First-principles data

With SCAN+rVV10, we obtain for ZrV2S4Se2 (P-3m1) (-0.75% biaxial strain in the (0001) plane) a density of states within about 0.2 eV of the Fermi level of 0.301 states/eV per atom, a spin polarisation near the Fermi level of 85.55 %, a largest spin moment on one atom of 1.336 μB and a mean in-plane stress, positive in tension of -1.222 GPa.
With r²SCAN, we obtain for CCoGa$_2$Ta$_3$ (Fd$\bar{3}$m) a nearest neighbours (Ta–C) of 2.17 Å and a nearest neighbours (Co–Ga) of 2.49 Å.
With r²SCAN, we obtain for Al$_7$Co$_5$Sc$_6$ (P6$_3$/mcm) a site moments (Sc) of -0.08 μB.
With r2SCAN shifted to the HSE06 gap, we obtain for Ba$_2$CrS$_6$Ta (R$\bar{3}$m) a refractive index at long wavelengths of 2.97, an electronic permittivity of 8.83, a refractive index at 589 nm of 3.94, a birefringence at long wavelengths of 0.150, a birefringence at 589 nm of 0.382 and an onset of direct absorption at 1 per μm of 1.77 eV.
With PET-OMAD-S (machine-learned potential), we obtain for BrCsIRb (P4/mmm) (-1% uniaxial strain along [100]) a lowest optical phonon at the zone centre (negative if imaginary) of 24.65 cm⁻¹.
Calculations on Y4AsP2Se (P2/m) (+0.75% biaxial strain in the (001) plane) with r²SCAN yield a longest distance from Se to its first shell of neighbours of 2.945 Å and a strain normal to the (001) plane of -0.551 %.
Calculations on GeO$_8$SiTi$_2$ (I$\bar{4}$m2) with r2SCAN-L yield a volume of 10.2 Å³ per atom.
Calculations on Bi$_2$Cl$_4$S (I4/mcm) with r2SCAN+D4 yield a net magnetic moment of 0.00 μB per atom.
Calculations on SrMg2Sb2 (P-3m1) with r2SCAN+rVV10 yield a highest phonon frequency of 281 cm-1, a highest longitudinal phonon frequency at gamma of 265 cm-1, a mean phonon frequency of 149 cm-1, a Debye temperature of the mean phonon frequency of 286 K, a widest phonon gap of 39 cm-1 and a zero point energy of 27.7 meV/atom.
Calculations on Hf8VMo (P2/m) (1 + 1 superlattice) with BEEF-vdW yield a density of states within about 0.4 eV of the Fermi level of 1.071 states/eV per atom, a spin polarisation near the Fermi level of -8.35 % and a largest spin moment on one atom of 1.525 μB.
With r²SCAN, we obtain for Al$_2$O$_8$Si$_2$Sr (P$\bar{3}$c1) a quadrupole coupling size (Al) of 3.35 MHz, a highest NQR line (Al) of 1.01 MHz, a field gradient Vzz (Si) of -1.07 ×10²¹ V/m² and a field gradient's asymmetry (Si) of 0.00.
Calculations on Hf2Au (I4/mmm) with r²SCAN yield an absorption of a small sphere in water (400 to 700 nm) of 13 μm²/μm³ and an absorption of a small sphere in water (700 to 1350 nm) of 5.0 μm²/μm³.
With r2SCAN+rVV10, we obtain for As$_2$BaPt (P2/m) an elastic constant (C11) of 94.2 GPa, an elastic constant (C12) of 61.4 GPa, an elastic constant (C13) of 42.3 GPa, an elastic constant (C22) of 194 GPa, an elastic constant (C23) of 39.7 GPa and an elastic constant (C33) of 77.5 GPa.
Calculations on AsNiO$_3$ (P1) with r2SCAN+U yield a net magnetic moment of 0.00 μB per atom.
With r²SCAN, we obtain for the (110) surface of La4AgIn (P4/mmm) (5.5 Å film) a mean distance to the nearest neighbour of 3.186 Å, a distance between the film's outermost nuclei of 3.302 Å and a shortest distance between two atoms of 3.079 Å.
With r2SCAN with hybrid band edges, we obtain for amorphous La2Sr2O5 on GaN (remark: a learned potential made the glass) a hole barrier of -0.043 eV.
With r2SCAN+SOC, we obtain for K$_3$O$_4$P (Pnma) a r2SCAN gap with the coupling of 4.76 eV.
With r2SCAN with HSE06 band edges, we obtain for W incorporated on the Nb sublattice (WNb) in Ba$_6$Nb$_4$O$_{18}$Sn (R$\bar{3}$m) (site 6c at 0 0 0.45) (remark: further charges may be stable) a unpaired electrons (charge +1) of 0.00 and a unpaired electrons (charge 0) of 1.
With HSE, we obtain for AgCs$_2$F$_8$ (C2/m) a theoretical band gap of 1.62 eV.
Calculations on 9R-BaMnO$_3$ with r2SCAN+U yield an energy above hull of 0.0 meV/atom and a density of 6.15 g/cm³. As measured, BaMnO3 (β, hexagonal, P63/mmc) has a density of 6.07 g/cm³ (pycnometry).
Calculations on Ni$_{12}$Ti (I4/mmm) with r²SCAN yield a nearest neighbours (Ni–Ni) of 2.30 Å and a nearest neighbours (Ti–Ni) of 2.79 Å.
Calculations on F$_6$IrSr (Fm$\bar{3}$m) with r²SCAN yield a field gradient Vzz (Sr) of -3.41 ×10²¹ V/m², a field gradient's asymmetry (Sr) of 0.00, a quadrupole coupling size (Sr) of 25.2 MHz, a highest NQR line (Sr) of 4.20 MHz, a field gradient Vzz (F) of 18.2 ×10²¹ V/m² and a field gradient's asymmetry (F) of 0.00.
With r²SCAN, we obtain for GaGeSr$_2$ (Amm2) a formation energy of -0.65 eV per atom.
With r²SCAN, we obtain for KNaO$_5$Si$_2$ (P2$_1$/c) a shear modulus of 27.8 GPa, a Young's modulus of 69.2 GPa, a Poisson ratio of 0.25, a density of 2.70 g/cm³, a hydrostatic bulk modulus of 44.0 GPa and a universal anisotropy index of 0.59.
With self-consistent phonons (a learned potential corrected by r2SCAN, on DFT's structure as the potential relaxed it when warm), we obtain for chalcopyrite AgGaSe$_2$ (I$\bar{4}$2d) a temperature from which it is stable by SCPH in a potential corrected to r2SCAN of 0.0 K, an anharmonicity σ, without zero-point motion, at 300 K by SCPH in a potential corrected to r2SCAN of 0.28, a static frequency of the softest mode that doubles the cell at 300 K by SCPH in a potential corrected to r2SCAN of 25 cm⁻¹, a static frequency of the lowest optical mode at Γ at 300 K by SCPH in a potential corrected to r2SCAN of 23 cm⁻¹, a static frequency of the lowest optical mode at Γ, if it's polar, at 300 K by SCPH in a potential corrected to r2SCAN of 23 cm⁻¹ and a lowest static frequency in the superlattice at 300 K by SCPH in a potential corrected to r2SCAN of 20 cm⁻¹.
Calculations on Al$_2$Hf$_2$O$_7$ (C2/m) with r²SCAN yield a lowest optical phonon at the zone centre (negative if imaginary) of -82.58 cm⁻¹.
Calculations on BiSc$_5$Zn$_2$ (I4/mcm) with r²SCAN yield an electrons per atom (filled shells, Sc 3d) of 2.0, a band centre from the Fermi level (filled shells, Sc 3d) of -1.42 eV, an electrons per atom (filled shells, Zn 3d) of 9.9, a band centre from the Fermi level (filled shells, Zn 3d) of -7.29 eV, an electrons per atom (filled shells, Bi 6s) of 1.7 and a band centre from the Fermi level (filled shells, Bi 6s) of -11.78 eV.
With r²SCAN, we obtain for CaYPdAu (F-43m) a reflectance (450 nm) of 33 %, a reflectance (550 nm) of 52 %, a reflectance (633 nm) of 60 % and a reflectance (650 nm) of 60 %.
Calculations on the neutral C vacancy (VC) (site 2 of 5) in C$_5$Nb$_2$Si$_3$ (P3m1) (40-atom cell, from the pure elements) with HSE (remark: doubtful: it includes the strain energy of another functional's geometry) yield a formation energy of 1.95 eV.
Calculations on the (010) surface of Na2TlAs (P21/m) (6.8 Å film) with r²SCAN yield a surface ionization energy of 3.66 eV.
With r2SCAN+rVV10, we obtain for W2MoSe4S2 (P3m1) a theoretical least direct gap with spin-orbit coupling of 0.64 eV.
Calculations on NiAl2O4 (Cm) with r2SCAN+U yield a theoretical least direct gap of 3.06 eV.